DFT results

## monoclinic Hf3 Sb1 Ta1 in C2/m, No. 12
r²SCAN results
EFG V_zz (Ta): 16.2 ×10²¹ V/m²
EFG asymmetry parameter η at the Ta site: 0.08
magnitude of C_Q(Ta): 1243 MHz
position of the highest-frequency peak in the tantalum NQR spectrum: 266 MHz
EFG V_zz (Sb): 10.6 ×10²¹ V/m²
EFG asymmetry parameter η at the Sb site: 0.10

## hexagonal C1 Cd1 Ti2 in P6_3/mmc, No. 194
r²SCAN results
remark: metallic, and in good metals electrons carry most of the heat
electronic thermal conductivity κ_e at 300 K estimated using the Wiedemann-Franz law: 45 W m-1 K-1
B/G: 1.76
longitudinal wave speed c_L: 5.97 km/s
shear sound velocity: 3.39 km/s
Debye-averaged speed of sound: 3.77 km/s
Θ_D: 456 K
theoretical minimum κ_L: 1.2 W m-1 K-1